Calculated properties

According to DFT (r2SCAN), rhombohedral Ti2Si5C7 in #160 has a cell volume V (hexagonal axes, 42 atoms) of 466.6 Å³ and a volume per atom of 11.11 Å³.